Calculated properties

Formula, Space group, Functional, Result
rhombohedral C6H12N3OP, R3m, r2SCAN+D3(BJ), "unit cell volume (hexagonal axes, Z = 3) 532.3 Å³; volume per atom 7.715 Å³"
Ge, -, DFT (LDA), unit cell volume (8 atoms) 174.7 Å³; volume per atom 21.84 Å³
orthorhombic Pb2Ir2Mg, Pmmn, PET-MAD-S 1.6 (machine-learned potential), unit cell volume (Z = 2) 203.5 Å³
Ta4WRu3, P4/mmm, DFT-r2SCAN, unit cell volume (8 atoms) 127.8 Å³
orthorhombic Ni4La6N6SbP3, Amm2, DFT-PBEsol, unit cell volume (40 atoms) 632.8 Å³
TiMoRu2, P4/mmm, DFT-PBEsol, unit cell volume (4 atoms) 56.97 Å³; volume per atom 14.24 Å³
monoclinic Co2Nb2TiHfSi4, Cm, DFT-PBEsol, unit cell volume 282.2 Å³; number of formula units Z 2
tetragonal Ag5LaF8, I-4m2, DFT-r2SCAN, unit cell volume (Z = 2) 427.6 Å³